Calculated properties

Q: What does r2SCAN+D3(BJ) give for a sheet of TaNiTe2 (Pmna) (1 layer)?
A: The energy of cleavage is 0.49 J/m².

Task: estimate the r2SCAN+D3(BJ)-ATM result for a two-dimensional structure of triclinic PdSe₆I₂ (P-1) (4 layers).
Answer: energy of cleavage 0.32 J/m²

Task: estimate the rVV10 result for a two-dimensional structure of monoclinic TaSn₂S₄Se₂ (C2/m) (1 layer).
Answer: energy of cleavage 0.37 J/m²

Task: estimate the r2SCAN+D3(BJ)-ATM result for a two-dimensional structure of monoclinic IrSnSe₄ (C2/m) (1 layer).
Answer: energy of cleavage 0.38 J/m²

Task: estimate the PET-MAD-S 1.6+D3(BJ) (machine-learned potential) result for a two-dimensional structure of rhombohedral MgTe (R-3m) (1 layer).
Answer: energy of cleavage 0.20 J/m²

Task: estimate the rVV10 result for a sheet of ScI3 (R-3) (2 layers).
Answer: energy of cleavage 0.29 J/m²

Task: estimate the r2SCAN+rVV10 result for a sheet of SnGeS2Se2 (P21/m) (3 layers).
Answer: energy of cleavage 0.30 J/m²

Q: What does r2SCAN+rVV10 give for a two-dimensional structure of trigonal MnPd₂O₆ (P-31m) (2 layers)?
A: The energy of cleavage is 0.42 J/m².